| Formula | Space group | Functional | Result |
|---|---|---|---|
| VMoF6 | R-3 | r2SCAN+rVV10 | unit cell volume (hexagonal axes, Z = 3) 301.7 Å³ |
| PdAgN2 | R-3m | HSE06 hybrid DFT | unit cell volume (hexagonal axes, Z = 3) 149.1 Å³ |
| MnFe3 | R-3m | PET-OMat-S (machine-learned potential) | unit cell volume (hexagonal axes, Z = 3) 128.0 Å³; volume per atom 10.67 Å³ |
| ZrPt2S3Se3 | Cm | r2SCAN+D3(BJ) | cell volume V 386.0 Å³; number of formula units Z 2 |
| Hg3In | Pm-3m | r2SCAN meta-GGA | unit-cell volume (Z = 1) 103.2 Å³ |
| bcc Ni | - | DFT (PBEsol) | cell volume V 20.91 Å³; number of atoms in the cell 2 |
| B5PAs3Sb | R3m | DFT (PBEsol) | unit cell volume (hexagonal axes) 419.4 Å³; number of atoms in the cell 30; volume per atom 13.98 Å³ |
| MgIn3 | R-3m | r2SCAN meta-GGA | unit cell volume (hexagonal axes) 291.7 Å³; number of atoms in the cell 12; volume per atom 24.31 Å³ |
| La3Rh6Ge5 | Pmmn | r2SCAN meta-GGA | conventional cell volume (28 atoms) 533.1 Å³ |
| Pd3Pt2NiSiGe2 | Pm | MACE-MPA-0 (machine-learned potential) | volume of the unit cell (Z = 1) 132.6 Å³ |
| Fe2Co13 | C2/m | r2SCAN meta-GGA | volume of the unit cell 333.0 Å³; number of formula units Z 2; volume per atom 11.10 Å³ |
| Mg3V3O8 | R-3m | r2SCAN meta-GGA | unit cell volume (hexagonal axes, 42 atoms) 439.7 Å³ |
| Fe8Al3 | R-3m | r2SCAN meta-GGA | conventional cell volume (hexagonal axes) 399.6 Å³; number of atoms in the cell 33; volume per atom 12.11 Å³ |
| SrSi | Cmcm | DFT-LDA | unit cell volume 206.9 Å³; number of atoms in the cell 8; volume per atom 25.86 Å³ |
| Ca2Pd6Cu11 | R-3m | r2SCAN meta-GGA | conventional cell volume (hexagonal axes) 829.4 Å³; number of formula units Z 3 |
| LuUSi | P4/nmm | r2SCAN meta-GGA | unit-cell volume 126.7 Å³; number of formula units Z 2 |
| SrZrO3 | Pnma | DFT (PBEsol) | unit-cell volume (20 atoms) 273.2 Å³ |
| Li3AgLu4Se8 | P-3m1 | DFT (PBEsol) | unit cell volume 347.8 Å³; number of formula units Z 1 |
| Sn3Pb | Pm-3m | LAK | volume of the conventional unit cell (4 atoms) 124.8 Å³; volume per atom 31.21 Å³ |
| Cs2Rb2TeSSe4 | Cm | HSE06 hybrid DFT | unit cell volume 767.3 Å³; number of formula units Z 2 |
| TiMo2CN2 | I4mm | PET-OMAD-S (machine-learned potential) | unit cell volume 120.4 Å³; number of atoms in the cell 12 |
| BiCuPdS3 | P212121 | r2SCAN+rVV10 | volume of the unit cell (24 atoms) 479.3 Å³ |
| RbNbMoO6 | R3m | r2SCAN meta-GGA | cell volume V (hexagonal axes) 380.7 Å³; number of atoms in the cell 27 |
| wurtzite AlAs | - | DFT-LDA | unit-cell volume (Z = 2) 89.52 Å³ |